Computed values

η-Ti4Cu2O
functional: DFT-r2SCAN
remark: the magnetic order is undecided
magnetic moment per formula unit: 2.21 μB